DFT results

When LaZn3 (R-3m) is calculated with r2SCAN, the energy above hull (E_hull) is 51 meV atom⁻¹, the energy of cohesion is 2.42 eV/atom, the Fermi-level density of states is 0.54 per eV per atom, the band value of the electronic specific heat coefficient is 5.12 mJ/(mol K²) and the density ρ is 7.16 g/cm³.

When ScLaSb (I4/mmm) is calculated with r²SCAN+rVV10, the energy above hull (E_hull) is 0.0 meV atom⁻¹, the energy of cohesion is 4.79 eV/atom, the Fermi-level density of states is 0.70 per eV per atom, the band value of the electronic specific heat coefficient is 4.92 mJ/(mol K²) and the density ρ is 5.91 g/cm³.

We ran r2SCAN on Ca4Au5Zn3 (Pm) and found that its energy above hull (E_hull) is 1 meV atom⁻¹, its energy of cohesion is 3.18 eV/atom, its Fermi-level density of states is 0.49 per eV per atom, its band value of the electronic specific heat coefficient is 13.9 mJ/(mol K²), its density ρ is 8.66 g/cm³ and its formation energy E_f calculated with spin–orbit coupling (SOC) is -0.706 eV/atom.

When Mg2Zr4Ti (Cmmm) is calculated with r2SCAN, the energy above hull (E_hull) is 95 meV atom⁻¹, the energy of cohesion is 4.33 eV/atom, the Fermi-level density of states is 0.86 per eV per atom, the band value of the electronic specific heat coefficient is 14.14 mJ/(mol K²) and the density ρ is 4.78 g/cm³.

We ran r2SCAN on Ni₂Ta₃Zr (Fmm2) and found that its energy above hull (E_hull) is 56 meV atom⁻¹, its energy of cohesion is 6.70 eV/atom, its Fermi-level density of states is 0.99 per eV per atom, its band value of the electronic specific heat coefficient is 14.04 mJ/(mol K²), its density ρ is 12.97 g/cm³ and its formation energy E_f calculated with spin–orbit coupling (SOC) is -0.231 eV/atom.

When Zn₅Au₅Sr₂ (Pmmm) is calculated with r2SCAN, the energy above hull (E_hull) is 39 meV atom⁻¹, the energy of cohesion is 2.82 eV/atom, the Fermi-level density of states is 0.35 per eV per atom, the band value of the electronic specific heat coefficient is 9.8 mJ/(mol K²), the density ρ is 10.43 g/cm³ and the formation energy E_f calculated with spin–orbit coupling (SOC) is -0.492 eV/atom.

We ran r2SCAN on CsCl-type ZnLa (Pm3̄m) and found that its energy above hull (E_hull) is 0.0 meV atom⁻¹, its energy of cohesion is 3.03 eV/atom, its Fermi-level density of states is 0.98 per eV per atom, its band value of the electronic specific heat coefficient is 4.64 mJ/(mol K²) and its density ρ is 6.42 g/cm³.

When AuPt₄La₂P₃ (P4̄m2) is calculated with r2SCAN, the energy above hull (E_hull) is 178 meV atom⁻¹, the energy of cohesion is 5.38 eV/atom, the Fermi-level density of states is 0.50 per eV per atom, the band value of the electronic specific heat coefficient is 11.7 mJ/(mol K²), the density ρ is 11.91 g/cm³ and the formation energy E_f calculated with spin–orbit coupling (SOC) is -0.948 eV/atom.

When Pd₈Mn₂P (Immm) is calculated with r2SCAN, the energy above hull (E_hull) is 60 meV atom⁻¹, the energy of cohesion is 4.29 eV/atom, the Fermi-level density of states is 0.32 per eV per atom, the band value of the electronic specific heat coefficient is 8.2 mJ/(mol K²) and the density ρ is 9.97 g/cm³.

We ran r2SCAN on Zn₅IrLa₂ (Cmcm) and found that its energy above hull (E_hull) is 54 meV atom⁻¹, its energy of cohesion is 3.23 eV/atom, its Fermi-level density of states is 0.60 per eV per atom, its band value of the electronic specific heat coefficient is 11.20 mJ/(mol K²), its density ρ is 8.28 g/cm³ and its formation energy E_f calculated with spin–orbit coupling (SOC) is -0.431 eV/atom.

When AlTi₄C₂P (P6̄m2) is calculated with r2SCAN, the energy above hull (E_hull) is 62 meV atom⁻¹, the energy of cohesion is 6.06 eV/atom, the Fermi-level density of states is 0.51 per eV per atom, the band value of the electronic specific heat coefficient is 9.68 mJ/(mol K²) and the density ρ is 4.28 g/cm³.

We ran r2SCAN on RhY₂Sb (P2₁/m) and found that its energy above hull (E_hull) is 64 meV atom⁻¹, its energy of cohesion is 5.13 eV/atom, its Fermi-level density of states is 0.20 per eV per atom, its band value of the electronic specific heat coefficient is 1.88 mJ/(mol K²), its density ρ is 6.80 g/cm³ and its formation energy E_f calculated with spin–orbit coupling (SOC) is -1.072 eV/atom.

We ran r2SCAN on GaMg₄Ba (Pmma) and found that its energy above hull (E_hull) is 37 meV atom⁻¹, its energy of cohesion is 2.12 eV/atom, its Fermi-level density of states is 0.37 per eV per atom, its band value of the electronic specific heat coefficient is 5.22 mJ/(mol K²) and its density ρ is 3.08 g/cm³.

We ran r²SCAN+rVV10 on In₂AuTe (Pmn2₁) and found that its energy above hull (E_hull) is 107 meV atom⁻¹, its energy of cohesion is 3.15 eV/atom, its Fermi-level density of states is 0.18 per eV per atom, its band value of the electronic specific heat coefficient is 1.68 mJ/(mol K²), its density ρ is 8.47 g/cm³ and its formation energy E_f calculated with spin–orbit coupling (SOC) is -0.243 eV/atom.

We ran r2SCAN on Fe₂Zr₃Sc₂ (C2/m) and found that its energy above hull (E_hull) is 109 meV atom⁻¹, its energy of cohesion is 4.91 eV/atom, its Fermi-level density of states is 0.80 per eV per atom, its band value of the electronic specific heat coefficient is 13.23 mJ/(mol K²) and its density ρ is 5.68 g/cm³.

When Hf2TiPd2Cu2As4 (Pm) is calculated with r2SCAN, the energy above hull (E_hull) is 68 meV atom⁻¹, the energy of cohesion is 4.74 eV/atom, the Fermi-level density of states is 0.38 per eV per atom, the band value of the electronic specific heat coefficient is 9.8 mJ/(mol K²), the density ρ is 9.29 g/cm³ and the formation energy E_f calculated with spin–orbit coupling (SOC) is -0.662 eV/atom.

We ran r2SCAN on V₃La₂Si₄ (P2₁/c) and found that its energy above hull (E_hull) is 197 meV atom⁻¹, its energy of cohesion is 5.01 eV/atom, its Fermi-level density of states is 0.41 per eV per atom, its band value of the electronic specific heat coefficient is 8.73 mJ/(mol K²) and its density ρ is 5.45 g/cm³.

When Cu₃Pd₄Cr₂ (C2/m) is calculated with r2SCAN, the energy above hull (E_hull) is 20 meV atom⁻¹, the energy of cohesion is 4.01 eV/atom, the Fermi-level density of states is 0.45 per eV per atom, the band value of the electronic specific heat coefficient is 9.54 mJ/(mol K²) and the density ρ is 9.67 g/cm³.

We ran r2SCAN on Pt₂Ca₈Si (Cm) and found that its energy above hull (E_hull) is 108 meV atom⁻¹, its energy of cohesion is 3.48 eV/atom, its Fermi-level density of states is 0.47 per eV per atom, its band value of the electronic specific heat coefficient is 12.3 mJ/(mol K²), its density ρ is 3.71 g/cm³ and its formation energy E_f calculated with spin–orbit coupling (SOC) is -0.495 eV/atom.

When Li2UNb3N6 (C2/m) is calculated with r2SCAN, the energy above hull (E_hull) is 28 meV atom⁻¹, the energy of cohesion is 6.06 eV/atom, the Fermi-level density of states is 0.27 per eV per atom, the band value of the electronic specific heat coefficient is 7.7 mJ/(mol K²), the density ρ is 7.83 g/cm³ and the formation energy E_f calculated with spin–orbit coupling (SOC) is -1.353 eV/atom.

We ran r2SCAN on Al₂PdTa (P4/mmm) and found that its energy above hull (E_hull) is 66 meV atom⁻¹, its energy of cohesion is 5.41 eV/atom, its Fermi-level density of states is 0.37 per eV per atom, its band value of the electronic specific heat coefficient is 3.44 mJ/(mol K²), its density ρ is 9.24 g/cm³ and its formation energy E_f calculated with spin–orbit coupling (SOC) is -0.596 eV/atom.

When Ga₃CoCa₃ (C2/m) is calculated with r2SCAN, the energy above hull (E_hull) is 72 meV atom⁻¹, the energy of cohesion is 3.17 eV/atom, the Fermi-level density of states is 0.50 per eV per atom, the band value of the electronic specific heat coefficient is 8.26 mJ/(mol K²) and the density ρ is 3.98 g/cm³.

We ran r2SCAN on InNb₂B (R3̄m) and found that its energy above hull (E_hull) is 73 meV atom⁻¹, its energy of cohesion is 5.79 eV/atom, its Fermi-level density of states is 0.23 per eV per atom, its band value of the electronic specific heat coefficient is 2.12 mJ/(mol K²) and its density ρ is 7.82 g/cm³.

When TaSrO₃ (P4/mbm) is calculated with r2SCAN, the energy above hull (E_hull) is 72 meV atom⁻¹, the energy of cohesion is 6.78 eV/atom, the Fermi-level density of states is 0.24 per eV per atom, the band value of the electronic specific heat coefficient is 2.80 mJ/(mol K²), the density ρ is 8.05 g/cm³ and the formation energy E_f calculated with spin–orbit coupling (SOC) is -3.123 eV/atom.